{"formula": "Ba₂MgIrO₆", "sg": "Fm-3m, no. 225", "xc": "DFT (r2SCAN)", "conventional cell volume [Å³]": 526.8, "number of atoms in the cell": 40}
{"formula": "VMnB", "sg": "Fmmm", "xc": "PET-OMat-S (machine-learned potential)", "conventional cell volume (Z = 8) [Å³]": 229.5, "volume per atom [Å³]": 9.562}